Calculated properties

| formula | symmetry | system | functional | heat of solution of Ba [eV] | heat of solution of Ba at saturation [eV] | change of volume by one atom of Ba [Å³] |
|---|---|---|---|---|---|---|
| monoclinic YZr₅N₄ (yttrium zirconium nitride) | C2/m, monoclinic | dilute limit of Ba doping | r²SCAN | 2.88 | 2.88 | 9.2 |